orthorhombic PbCuVO4(OH) [Pnma]
functional: r²SCAN and HSE06
remark: has imaginary modes
ion-clamped dielectric constant: 4.46
index of refraction (n): 2.11
Δn: 0.104
sub-gap reflectivity R: 0.128
electronic dipole polarizability: 13.8 Å³ per formula unit
max. polar LO freq.: 3341 cm-1

inverse spinel CuGa2O4 [Imma]
functional: r²SCAN and HSE06
ion-clamped dielectric constant: 3.98
lattice contribution to the static dielectric constant: 6.38
index of refraction (n): 1.99
Δn: 0.077
sub-gap reflectivity R: 0.110
electronic dipole polarizability: 8.50 Å³ per formula unit

orthorhombic strontium lutetium copper sulfide SrLuCuS3 [Cmcm]
functional: r²SCAN
ion-clamped dielectric constant: 6.05
lattice contribution to the static dielectric constant: 8.52
index of refraction (n): 2.46
Δn: 0.178
sub-gap reflectivity R: 0.178
electronic dipole polarizability: 18.9 Å³ per formula unit

triclinic Ca4CrIrV2O12 [P-1]
functional: HSE06, on the structure from r²SCAN+U
ion-clamped dielectric constant: 8.00

tetragonal calcium iron tin fluoride CaFeSnF6 [P42nm]
functional: HSE06
ion-clamped dielectric constant: 2.50
index of refraction (n): 1.58
Δn: 0.021
sub-gap reflectivity R: 0.051
electronic dipole polarizability: 11.3 Å³ per formula unit

AgInHfS4 [Imma]
functional: r²SCAN
ion-clamped dielectric constant: 7.71
lattice contribution to the static dielectric constant: 13.4
index of refraction (n): 2.78
Δn: 0.135
sub-gap reflectivity R: 0.221
electronic dipole polarizability: 26.0 Å³ per formula unit

monoclinic Ca(BF4)2 [C2/m]
functional: HSE06
ion-clamped dielectric constant: 1.79
index of refraction (n): 1.34
Δn: 0.013
sub-gap reflectivity R: 0.021
electronic dipole polarizability: 7.01 Å³ per formula unit
experiment: Ca(BF4)2 (Pbca): refractive index 1.36 (single crystal, at 589 nm, middle principal value), size of the birefringence 0.002 (single crystal, at 589 nm)

rhombohedral ZnAlPS [R3m]
functional: HSE06
ion-clamped dielectric constant: 6.13
index of refraction (n): 2.48
Δn: 0.004
sub-gap reflectivity R: 0.180
electronic dipole polarizability: 12.1 Å³ per formula unit